Computed values

Compound, Space group, Functional, Volume of the unit cell [Å³], Number of atoms in the cell
ordered Si0.5Ge0.25Sn0.25, Cm, r²SCAN, 400.3, 16